## tetragonal Cu2AgZn (P4/mmm), lattice fixed to that of Pd2AgZn
MACE-MPA-0 (machine-learned potential) results
lowest optical phonon frequency at Γ (imaginary shown as negative): 75.27 cm^-1

## tetragonal ErMo2Al4 (I4/mmm)
DFT (r2SCAN) results
ΔHf: -0.43 eV atom⁻¹

## orthorhombic Ta2Ag (Fmmm)
r²SCAN+rVV10 results
density of states within about 0.2 eV of the Fermi energy: 0.628 states/eV per atom
mean Fermi speed: 4.705 10⁵ m/s

## monoclinic CoPdPt6Ni6 (Cm)
EAM (force field) results
G_VRH: 59.96 GPa
VRH Young's modulus: 163.5 GPa
Poisson's ratio (Voigt–Reuss–Hill average): 0.364
polycrystalline longitudinal sound velocity: 4.253 km s⁻¹
polycrystalline shear wave velocity: 1.969 km s⁻¹
elastic Debye temperature θD: 281.2 K

## non-crystalline Se37S35Ge28
r²SCAN with HSE06's shift results
remark: a learned potential made the glass
refractive index n at λ = 1550 nm: 2.221

## non-crystalline Al0.73La0.27O0.64N0.57
r²SCAN+rVV10 results
remark: a learned potential made the glass
dens.: 4.28 g/cm^3

## tetragonal Zr4N2O5 (I4cm), (110) plane strained biaxially by -1%
DFT-PBEsol results
total energy per atom referenced to zero strain: 2.947 meV/atom
mean in-plane stress σ∥ (positive = tensile): -4.029 GPa

## (010) monoclinic Ag2Cr2SiS6 surface (C2/m), film 15.4 angstroms in thickness
r²SCAN+rVV10 results
remark: not the ground state
highest spin moment of any atom: 2.863 μ_B

## triclinic RbNa2HgF8 (P-1)
DFT (r2SCAN) results
ΔHf: -1.94 eV atom⁻¹

## trigonal PbErInCl6 (P-31c)
r²SCAN+rVV10 results
E(VB) − E(VB−1): 0.00 eV

## orthorhombic Sc2HfRh3Ge3 (Amm2)
DFT (r2SCAN) results
reflectivity (450 nm): 48 %
reflectivity (550 nm): 45 %
reflectivity (633 nm): 47 %
reflectivity (650 nm): 47 %

## O1-NiO2 (P-3m1), +3.6% shear strain between [1-100] and [0001]
rVV10 results
remark: doubtful: it relaxed to a cell whose proportions differ from the given one's by over 8%
lowest optical phonon frequency at Γ (imaginary shown as negative): 470.9 cm^-1

## NbNi2Si2 (I4/mmm)
DFT-PBEsol results
volume: 12.7 Å^3/atom

## Ra3HgGe2O8 (P-3m1)
r²SCAN with spin–orbit coupling results
band gap Eg including spin-orbit coupling (r2SCAN): 2.24 eV

## orthorhombic KLuNiO3 (Cmcm)
r²SCAN+U results
electron effective mass m*: 8.00 m0

## tetragonal NbRu4Al3 (P4/mmm)
hybrid DFT (HSE06) results
theoretical bandgap energy: 0.00 eV

## orthorhombic Bi2W2O9 (Pbcn), Sn at the Bi position
hybrid DFT (HSE06) results
E(+1/-1) - E_VBM: 2.36 eV
E_CBM - E(+1/-1): 1.20 eV

## GaN covered by amorphous HfSrO3
dielectric-dependent PBE0 results
remark: a learned potential made the glass
theoretical band gap of the dielectric: 5.637 eV

## Fe3NiPt4 (Pmma)
r²SCAN with spin–orbit coupling results
spin magnetization: 1.27 T

## orthorhombic Ag10PtAu (Fmmm), (100) plane strained biaxially by +3%
SOGGA results
volume: 16.8 Å^3/atom

## (110) tetragonal TiW2 surface (I4/mmm), film 11.1 angstroms in thickness
r²SCAN+SOC results
surface energy: 2.83 J m-2

## Ga2Al2PAs3 (Fmm2), +1.5% biaxial strain in the (001) plane
DFT (r2SCAN) results
lowest optical phonon frequency at Γ (imaginary shown as negative): 99.00 cm^-1
direction-averaged optical dielectric constant: 9.499
zero-frequency electronic refractive index (directional average): 3.082

## monoclinic K3Co2PaO6 (C2/m)
r²SCAN+U results
effective density of states in the valence band at 300 K: 2e+20 cm^-3
splitting between the top valence band and the next same-spin band: 0.00 eV
E_VBM − E_VBM(opposite spin): 0.19 eV

## tetragonal In2Al2AsSb3 (P-4m2)
MS1 results
theoretical bandgap energy: 0.61 eV